Task: estimate the DFT-r2SCAN result for La3ZnAlS7 in P6_3.
Answer: powder SHG coefficient 2.65 pm/V, maximum second-order NLO coefficient d for co-polarized fundamental and SH waves 3.04 pm/V and Miller's delta 0.020 pm/V

Task: estimate the DFT-r2SCAN result for InSbSe in Cm.
Answer: powder SHG coefficient 72.5 pm/V, maximum second-order NLO coefficient d for co-polarized fundamental and SH waves 132 pm/V and Miller's delta 0.054 pm/V

Task: estimate the DFT-r2SCAN result for Sm3GaO6 in Cmc21.
Answer: powder SHG coefficient 1.30 pm/V, maximum second-order NLO coefficient d for co-polarized fundamental and SH waves 2.20 pm/V and Miller's delta 0.050 pm/V

Task: estimate the DFT-r2SCAN result for InGeNbO6 in P4_2nm.
Answer: powder SHG coefficient 3.40 pm/V, maximum second-order NLO coefficient d for co-polarized fundamental and SH waves 8.31 pm/V and Miller's delta 0.060 pm/V

Q: What does DFT-r2SCAN give for AgAsO2 in C2?
A: The powder SHG coefficient is 2.27 pm/V, the maximum second-order NLO coefficient d for co-polarized fundamental and SH waves is 3.72 pm/V and the Miller's delta is 0.080 pm/V.

Q: What does DFT-r2SCAN give for WO2F2 in Pmc2_1?
A: The powder SHG coefficient is 5.34 pm/V, the maximum second-order NLO coefficient d for co-polarized fundamental and SH waves is 12.4 pm/V and the Miller's delta is 1.217 pm/V.

Task: estimate the DFT-r2SCAN result for Ba3B6O11F2 in P21.
Answer: powder SHG coefficient 0.92 pm/V, maximum second-order NLO coefficient d for co-polarized fundamental and SH waves 1.36 pm/V and Miller's delta 0.170 pm/V

Q: What does DFT-r2SCAN give for TiSnO4 in Cm?
A: The powder SHG coefficient is 3.64 pm/V, the maximum second-order NLO coefficient d for co-polarized fundamental and SH waves is 6.60 pm/V and the Miller's delta is 0.052 pm/V.

Task: estimate the DFT-r2SCAN result for SrMg3(CO3)4 in R32.
Answer: powder SHG coefficient 0.97 pm/V, maximum second-order NLO coefficient d for co-polarized fundamental and SH waves 1.40 pm/V and Miller's delta 0.222 pm/V

Task: estimate the DFT-r2SCAN result for BaNbVO6 in P3.
Answer: powder SHG coefficient 4.77 pm/V, maximum second-order NLO coefficient d for co-polarized fundamental and SH waves 7.18 pm/V and Miller's delta 0.138 pm/V

Task: estimate the DFT-r2SCAN result for gamma-eucryptite (LiAlSiO4).
Answer: powder SHG coefficient 0.15 pm/V, maximum second-order NLO coefficient d for co-polarized fundamental and SH waves 0.27 pm/V and Miller's delta 0.048 pm/V